Calculated properties

We ran DFT-r2SCAN on K2Pt(NO2)4Br2 (P21/c) and found that its constant-volume heat capacity at 50 K is 105 J/(mol K), its constant-volume heat capacity at 100 K is 194 J/(mol K), its constant-volume heat capacity at 200 K is 269 J/(mol K), its constant-volume heat capacity at 298 K is 304 J/(mol K), its constant-volume heat capacity at 600 K is 366 J/(mol K) and its constant-volume heat capacity at 1000 K is 398 J/(mol K).
When tetragonal Ba2ZrMoO6 (I4/mmm) is calculated with r²SCAN+U, the constant-volume heat capacity at 50 K is 41 J/(mol K), the constant-volume heat capacity at 100 K is 102 J/(mol K), the constant-volume heat capacity at 200 K is 173 J/(mol K), the constant-volume heat capacity at 298 K is 205 J/(mol K), the constant-volume heat capacity at 600 K is 236 J/(mol K) and the constant-volume heat capacity at 1000 K is 244 J/(mol K).
When hexagonal Co3Ni (P63/mmc) is calculated with DFT-r2SCAN, the constant-volume heat capacity at 50 K is 12.0 J/(mol K), the constant-volume heat capacity at 100 K is 48.0 J/(mol K), the constant-volume heat capacity at 200 K is 81.2 J/(mol K), the constant-volume heat capacity at 298 K is 90.8 J/(mol K), the constant-volume heat capacity at 600 K is 97.6 J/(mol K) and the constant-volume heat capacity at 1000 K is 98.8 J/(mol K).
We ran r²SCAN+rVV10 on monoclinic Mg2TeSe (Cm) and found that its constant-volume heat capacity at 50 K is 32.8 J/(mol K), its constant-volume heat capacity at 100 K is 60.4 J/(mol K), its constant-volume heat capacity at 200 K is 85.2 J/(mol K), its constant-volume heat capacity at 298 K is 92.8 J/(mol K), its constant-volume heat capacity at 600 K is 98.0 J/(mol K) and its constant-volume heat capacity at 1000 K is 99.2 J/(mol K).
When AgCoF5 (C2/c) is calculated with r²SCAN+U, the constant-volume heat capacity at 50 K is 35.7 J/(mol K), the constant-volume heat capacity at 100 K is 79.8 J/(mol K), the constant-volume heat capacity at 200 K is 128.1 J/(mol K), the constant-volume heat capacity at 298 K is 149.1 J/(mol K), the constant-volume heat capacity at 600 K is 167.3 J/(mol K) and the constant-volume heat capacity at 1000 K is 172.2 J/(mol K).
When monoclinic YTiSi2O7 (C2) is calculated with r²SCAN+U, the constant-volume heat capacity at 50 K is 20 J/(mol K), the constant-volume heat capacity at 100 K is 66 J/(mol K), the constant-volume heat capacity at 200 K is 139 J/(mol K), the constant-volume heat capacity at 298 K is 184 J/(mol K), the constant-volume heat capacity at 600 K is 241 J/(mol K) and the constant-volume heat capacity at 1000 K is 261 J/(mol K).
When Rb2CN2 (C2/m) is calculated with DFT-r2SCAN, the constant-volume heat capacity at 50 K is 42.5 J/(mol K), the constant-volume heat capacity at 100 K is 71.0 J/(mol K), the constant-volume heat capacity at 200 K is 88.5 J/(mol K), the constant-volume heat capacity at 298 K is 96.5 J/(mol K), the constant-volume heat capacity at 600 K is 110.0 J/(mol K) and the constant-volume heat capacity at 1000 K is 117.5 J/(mol K).
We ran r²SCAN+U on rhombohedral MgVO2 (R-3m) and found that its constant-volume heat capacity at 50 K is 3.2 J/(mol K), its constant-volume heat capacity at 100 K is 20.0 J/(mol K), its constant-volume heat capacity at 200 K is 56.8 J/(mol K), its constant-volume heat capacity at 298 K is 75.6 J/(mol K), its constant-volume heat capacity at 600 K is 92.8 J/(mol K) and its constant-volume heat capacity at 1000 K is 97.2 J/(mol K).
We ran DFT-r2SCAN on rhombohedral Ba3Lu4O9 (R3) and found that its constant-volume heat capacity at 50 K is 93 J/(mol K), its constant-volume heat capacity at 100 K is 190 J/(mol K), its constant-volume heat capacity at 200 K is 296 J/(mol K), its constant-volume heat capacity at 298 K is 341 J/(mol K), its constant-volume heat capacity at 600 K is 382 J/(mol K) and its constant-volume heat capacity at 1000 K is 392 J/(mol K).
We ran r²SCAN+rVV10 on rhombohedral Te4O9 (R-3) and found that its constant-volume heat capacity at 50 K is 43 J/(mol K), its constant-volume heat capacity at 100 K is 105 J/(mol K), its constant-volume heat capacity at 200 K is 196 J/(mol K), its constant-volume heat capacity at 298 K is 247 J/(mol K), its constant-volume heat capacity at 600 K is 299 J/(mol K) and its constant-volume heat capacity at 1000 K is 315 J/(mol K).
When monoclinic Sr2ZnBiP (P21/m) is calculated with r²SCAN+rVV10, the constant-volume heat capacity at 50 K is 57.5 J/(mol K), the constant-volume heat capacity at 100 K is 92.5 J/(mol K), the constant-volume heat capacity at 200 K is 113.5 J/(mol K), the constant-volume heat capacity at 298 K is 119.0 J/(mol K), the constant-volume heat capacity at 600 K is 123.5 J/(mol K) and the constant-volume heat capacity at 1000 K is 124.0 J/(mol K).
When CaSb2Te4 (R-3m) is calculated with r²SCAN+rVV10, the constant-volume heat capacity at 50 K is 94.5 J/(mol K), the constant-volume heat capacity at 100 K is 144.2 J/(mol K), the constant-volume heat capacity at 200 K is 165.9 J/(mol K), the constant-volume heat capacity at 298 K is 170.8 J/(mol K), the constant-volume heat capacity at 600 K is 173.6 J/(mol K) and the constant-volume heat capacity at 1000 K is 174.3 J/(mol K).